crystal & space group & method & result \\
\hline
Ca$_8$Cu$_2$Ni & C2/m & r2SCAN+rVV10 & per-atom electron population of the occupied Ni(3d) states 9.2; occupied Ni 3d band center relative to the Fermi level -1.67 eV; per-atom electron population of the occupied Cu(3d) states 9.9; occupied Cu 3d band center relative to the Fermi level -3.03 eV \\
CsF$_6$TiV & Imma & r2SCAN+U & per-atom electron population of the occupied Cs(5p) states 6.0; occupied Cs 5p band center relative to the valence band maximum -9.85 eV; per-atom electron population of the occupied Ti(3d) states 2.0; occupied Ti 3d band center relative to the valence band maximum -4.75 eV; per-atom electron population of the occupied V(3d) states 3.4; occupied V 3d band center relative to the valence band maximum -1.10 eV \\
BaAlOsO6 & P312 & DFT-r2SCAN & per-atom electron population of the occupied Ba(5p) states 5.9; occupied Ba 5p band center relative to the valence band maximum -11.43 eV; per-atom electron population of the occupied Al(3p) states 0.6; occupied Al 3p band center relative to the valence band maximum -5.16 eV; per-atom electron population of the occupied Os(5d) states 4.8; occupied Os 5d band center relative to the valence band maximum -6.16 eV \\
Ru$_4$Si$_{12}$Y$_3$ & Cmce & DFT-r2SCAN & per-atom electron population of the occupied Y(4d) states 2.2; occupied Y 4d band center relative to the Fermi level -3.69 eV; per-atom electron population of the occupied Ru(4d) states 7.6; occupied Ru 4d band center relative to the Fermi level -3.29 eV; per-atom electron population of the occupied Si(3p) states 2.7; occupied Si 3p band center relative to the Fermi level -4.60 eV \\
K$_2$NpPd$_3$S$_6$ & Fmmm & DFT-r2SCAN & per-atom electron population of the occupied K(3p) states 6.0; occupied K 3p band center relative to the valence band maximum -13.49 eV; per-atom electron population of the occupied Pd(4d) states 8.8; occupied Pd 4d band center relative to the valence band maximum -2.57 eV; per-atom electron population of the occupied Np(6d) states 2.5; per-atom electron population of the occupied Np(5f) states 3.9 \\
Al$_3$Fe$_2$La & Cmcm & DFT-r2SCAN & per-atom electron population of the occupied Al(3p) states 2.3; occupied Al 3p band center relative to the Fermi level -2.88 eV \\
CaGeIrO6 & P-31c & DFT-r2SCAN & per-atom electron population of the occupied Ge(4s) states 0.6; occupied Ge 4s band center relative to the valence band maximum -7.56 eV; per-atom electron population of the occupied Ge(4p) states 0.9; occupied Ge 4p band center relative to the valence band maximum -5.07 eV; per-atom electron population of the occupied Ir(5d) states 6.0; occupied Ir 5d band center relative to the valence band maximum -4.80 eV \\
Ru$_2$Se$_2$Y$_7$ & Imm2 & DFT-r2SCAN & per-atom electron population of the occupied Y(4d) states 2.0; occupied Y 4d band center relative to the Fermi level -1.80 eV; per-atom electron population of the occupied Ru(4d) states 7.5; occupied Ru 4d band center relative to the Fermi level -1.86 eV; per-atom electron population of the occupied Se(4p) states 4.7; occupied Se 4p band center relative to the Fermi level -4.46 eV \\
As$_2$Ba$_2$Na$_3$PSr & Amm2 & r2SCAN+rVV10 & per-atom electron population of the occupied P(3p) states 4.8; occupied P 3p band center relative to the valence band maximum -1.23 eV \\
O$_4$SSn & Pnma & r2SCAN+rVV10 & per-atom electron population of the occupied Sn(5s) states 1.8; occupied Sn 5s band center relative to the valence band maximum -2.96 eV; per-atom electron population of the occupied Sn(5p) states 0.9; occupied Sn 5p band center relative to the valence band maximum -4.17 eV; per-atom electron population of the occupied S(3p) states 1.2; occupied S 3p band center relative to the valence band maximum -6.90 eV \\
FIrSe$_2$ & C2/m & DFT-r2SCAN & per-atom electron population of the occupied Ir(5d) states 7.5; occupied Ir 5d band center relative to the valence band maximum -2.89 eV; per-atom electron population of the occupied Se(4p) states 3.9; occupied Se 4p band center relative to the valence band maximum -3.86 eV; per-atom electron population of the occupied F(2p) states 5.6; occupied F 2p band center relative to the valence band maximum -5.55 eV \\
NiMn2V3(PO4)6 & R3 & r2SCAN+U & per-atom electron population of the occupied Ni(3d) states 8.2; occupied Ni 3d band center relative to the valence band maximum -2.11 eV; per-atom electron population of the occupied Mn(3d) states 5.1; occupied Mn 3d band center relative to the valence band maximum -2.30 eV; per-atom electron population of the occupied V(3d) states 2.9; occupied V 3d band center relative to the valence band maximum -3.64 eV \\
WMo3 & Cmmm & DFT-r2SCAN & per-atom electron population of the occupied W(5d) states 4.9; occupied W 5d band center relative to the Fermi level -3.17 eV; per-atom electron population of the occupied Mo(4d) states 5.1; occupied Mo 4d band center relative to the Fermi level -3.01 eV \\
Mg2SnTa2O8 & C2/c & DFT-r2SCAN & per-atom electron population of the occupied Sn(5s) states 1.8; occupied Sn 5s band center relative to the valence band maximum -3.67 eV; per-atom electron population of the occupied Sn(5p) states 0.9; occupied Sn 5p band center relative to the valence band maximum -4.59 eV; per-atom electron population of the occupied Ta(5d) states 2.4; occupied Ta 5d band center relative to the valence band maximum -4.96 eV \\
IrV & Cmmm & DFT-r2SCAN & per-atom electron population of the occupied V(3d) states 3.9; occupied V 3d band center relative to the Fermi level -2.40 eV; per-atom electron population of the occupied Ir(5d) states 7.9; occupied Ir 5d band center relative to the Fermi level -3.74 eV \\
Al$_2$BaGe$_2$Li$_2$ & R$\bar{3}$m & DFT-r2SCAN & per-atom electron population of the occupied Ge(4p) states 3.5; occupied Ge 4p band center relative to the Fermi level -2.90 eV \\
CuFO$_3$V & P$\bar{1}$ & r2SCAN+U & per-atom electron population of the occupied F(2p) states 5.7; occupied F 2p band center relative to the valence band maximum -3.21 eV \\
GaLaNiRhSn & P4/nmm & DFT-r2SCAN & per-atom electron population of the occupied Sn(5s) states 1.3; occupied Sn 5s band center relative to the Fermi level -7.88 eV; per-atom electron population of the occupied Sn(5p) states 2.7; occupied Sn 5p band center relative to the Fermi level -2.95 eV \\
Sr2NiZn3Ge4 & P-4m2 & DFT-r2SCAN & per-atom electron population of the occupied Ge(4p) states 3.6; occupied Ge 4p band center relative to the Fermi level -2.88 eV \\
Ag$_2$PuSe$_4$Tl$_2$ & C2/m & r2SCAN+rVV10 & per-atom electron population of the occupied Tl(6s) states 1.9; occupied Tl 6s band center relative to the valence band maximum -4.50 eV; per-atom electron population of the occupied Tl(6p) states 1.0; per-atom electron population of the occupied Ag(4d) states 9.8; occupied Ag 4d band center relative to the valence band maximum -3.81 eV; per-atom electron population of the occupied Pu(6d) states 2.4 \\
CaLa$_2$Pd$_4$Sb$_3$ & P$\bar{4}$m2 & DFT-r2SCAN & per-atom electron population of the occupied La(5d) states 2.1; occupied La 5d band center relative to the Fermi level -2.28 eV; per-atom electron population of the occupied La(4f) states 0.2; occupied La 4f band center relative to the Fermi level -1.85 eV; per-atom electron population of the occupied Pd(4d) states 9.4; occupied Pd 4d band center relative to the Fermi level -3.23 eV \\
F$_6$Ga$_2$Np & P$\bar{3}$m1 & r2SCAN+rVV10 & per-atom electron population of the occupied Ga(4s) states 1.6; occupied Ga 4s band center relative to the valence band maximum -2.57 eV; per-atom electron population of the occupied Ga(4p) states 0.7; occupied Ga 4p band center relative to the valence band maximum -3.68 eV; per-atom electron population of the occupied Np(6d) states 1.1; occupied Np 6d band center relative to the valence band maximum -6.00 eV \\
GeRb$_2$Te$_3$ & C2/m & r2SCAN+rVV10 & per-atom electron population of the occupied Rb(4p) states 6.0; occupied Rb 4p band center relative to the valence band maximum -10.94 eV; per-atom electron population of the occupied Ge(4s) states 1.4; occupied Ge 4s band center relative to the valence band maximum -9.11 eV; per-atom electron population of the occupied Ge(4p) states 2.5; per-atom electron population of the occupied Te(5s) states 1.8 \\
AlCoIrV & F$\bar{4}$3m & DFT-r2SCAN & per-atom electron population of the occupied V(3d) states 3.9; occupied V 3d band center relative to the Fermi level -2.45 eV; per-atom electron population of the occupied Co(3d) states 7.8; occupied Co 3d band center relative to the Fermi level -2.22 eV; per-atom electron population of the occupied Ir(5d) states 8.0; occupied Ir 5d band center relative to the Fermi level -3.82 eV \\
BaFeN$_3$ & C2/m & DFT-r2SCAN & per-atom electron population of the occupied Ba(5p) states 6.0; occupied Ba 5p band center relative to the Fermi level -13.19 eV; per-atom electron population of the occupied Fe(3d) states 6.5; occupied Fe 3d band center relative to the Fermi level -2.75 eV; per-atom electron population of the occupied N(2p) states 3.7; occupied N 2p band center relative to the Fermi level -5.32 eV \\
monophosphate tungsten bronze O$_{14}$PW$_4$ & - & r2SCAN+U & per-atom electron population of the occupied W(5d) states 3.0; occupied W 5d band center relative to the Fermi level -6.49 eV; per-atom electron population of the occupied P(3p) states 1.0; occupied P 3p band center relative to the Fermi level -7.50 eV; per-atom electron population of the occupied O(2p) states 4.9; occupied O 2p band center relative to the Fermi level -5.03 eV \\
CoIn$_8$Sc$_2$ & P4/mmm & DFT-r2SCAN & per-atom electron population of the occupied In(5p) states 2.1; occupied In 5p band center relative to the Fermi level -3.60 eV \\
Ca$_2$Ge$_4$Pt$_3$Ru & P$\bar{4}$m2 & DFT-r2SCAN & per-atom electron population of the occupied Ru(4d) states 7.6; occupied Ru 4d band center relative to the Fermi level -2.23 eV; per-atom electron population of the occupied Pt(5d) states 9.0; occupied Pt 5d band center relative to the Fermi level -4.06 eV; per-atom electron population of the occupied Ge(4s) states 1.5; occupied Ge 4s band center relative to the Fermi level -9.21 eV \\
BaO$_8$P$_2$Si & R$\bar{3}$m & DFT-r2SCAN & per-atom electron population of the occupied Ba(5p) states 6.0; occupied Ba 5p band center relative to the valence band maximum -11.18 eV; per-atom electron population of the occupied Si(3p) states 1.0; occupied Si 3p band center relative to the valence band maximum -7.87 eV; per-atom electron population of the occupied P(3p) states 1.1; occupied P 3p band center relative to the valence band maximum -5.70 eV \\
C7H13NO8 & P21 & r2SCAN+rVV10 & per-atom electron population of the occupied C(2p) states 2.4; occupied C 2p band center relative to the valence band maximum -5.38 eV; per-atom electron population of the occupied H(1s) states 0.6; occupied H 1s band center relative to the valence band maximum -6.04 eV; per-atom electron population of the occupied O(2p) states 4.7; occupied O 2p band center relative to the valence band maximum -3.56 eV \\
C30H16Cl2CuN4O4 & P-1 & r2SCAN+rVV10 & per-atom electron population of the occupied C(2p) states 2.6; occupied C 2p band center relative to the valence band maximum -5.19 eV; per-atom electron population of the occupied O(2p) states 4.6; occupied O 2p band center relative to the valence band maximum -3.83 eV; per-atom electron population of the occupied Cl(3p) states 5.6; occupied Cl 3p band center relative to the valence band maximum -1.42 eV \\
C12H22Se2Si2 & P-1 & r2SCAN+rVV10 & per-atom electron population of the occupied Si(3p) states 2.0; per-atom electron population of the occupied C(2p) states 3.4; per-atom electron population of the occupied H(1s) states 0.6; occupied H 1s band center relative to the valence band maximum -4.70 eV; per-atom electron population of the occupied Se(4p) states 4.3; occupied Se 4p band center relative to the valence band maximum -1.65 eV \\